| compound | symmetry | case | theory | remark | surface energy γ [J m-2] |
|---|---|---|---|---|---|
| ordered In0.2Al0.8P | I-4 | (2 1 1) face | r²SCAN | - | 1.2 |
| Li6Zn4Si3O13 | P63 | (21-30) face | r²SCAN | - | 0.9 |
| K3AsSe2S2 | Pnma | (0 0 1) face | r²SCAN | - | 0.2 |
| Zr6CuO | P-1 | (1 -1 1) face | r²SCAN | - | 1.7 |
| MgPd2 | I4/mmm | (0 0 1) face | r²SCAN | - | 1.5 |
| Ta5Ga3 | I4/mcm | (1 1 2) face | r²SCAN | - | 2.4 |
| Cu4PdO5 | C2/c | (1 0 2) face | r²SCAN | - | 1.3 |
| Sb3AsS6 | Pmc21 | (0 1 0) face | r²SCAN+rVV10 | - | 0.3 |
| GaCr(BO3)2 | R-3 | (01-12) face, terminated by a half layer of O over a half layer of B2O2, a half layer of O and GaCr | r²SCAN+U | - | 1.4 |
| SrMg2Pd | Cmcm | (100) surface, ending in SrMg2Pd over SrMg2Pd | r²SCAN | - | 0.8 |
| S (elemental sulfur) | P3221 | (11-20) face | r²SCAN+rVV10 | - | 0.1 |
| K3As (tripotassium arsenide) | P63/mmc | (10-11) face | r²SCAN+rVV10 | - | 0.3 |
| Fe2(SeO4)3 | P21/c | (010) surface, ending in O (out of Se2O3) over 2 O, O, half a plane of Se, O, Se2O2 (out of Se2O3), O, 2 O, 2 Fe, O, 2 O, O, 2 Fe, 2 O, O, Se2O3, O, 2 O, O and 2 Se | r²SCAN+U | - | 0.6 |
| Ti2O(PO4)2 | P-1 | (0 1 0) face, terminated by a half layer of O over P | r²SCAN | - | 0.5 |
| Ti3Ru4Al | I4/mmm | (1 0 0) face, 6.4 Å thick layer | HSE06 | doubtful: it includes the strain energy of another functional's geometry | 3.0 |
| Bi3AsS3 | P21/m | (0 1 0) face, 8.2 Å thick layer | PET-MAD-S 1.6 (machine-learned potential) | - | 0.3 |
| Ti2MnOs | Fm-3m | (311) surface | r²SCAN | - | 2.5 |
| K3BaCoHf4O12 | P3m1 | (10-11) face | r²SCAN+rVV10 | may be polar | 1.1 |
| YHfRu2 | P4/mmm | (1 0 0) face, terminated by a half layer of YHf over 2 Ru | r²SCAN | - | 2.5 |
| K2[B(OH)3](C4H2O4) | P212121 | (1 0 1) face | r²SCAN | - | 0.2 |
| AgAt (silver astatide) | F-43m | (1 1 0) face, 11.7 Å thick layer | GGA-PBEsol | - | 0.1 |
| BiNbO4 | I41/a | (101) surface, 9.6 Å film | MACE-MPA-0 (machine-learned potential) | - | 0.4 |
| Ga3SiCN3 | Pm | (001) surface | r²SCAN | may be polar | 2.2 |
| Ga2S3 (digallium trisulfide) | R-3c | (10-14) face | r²SCAN | - | 0.2 |